When Fe<sub>3</sub>CoSi<sub>4</sub> [P2<sub>1</sub>] is calculated with r2SCAN, the unit cell volume (16 atoms) is 171.5 Å³ and the volume per atom is 10.72 Å³.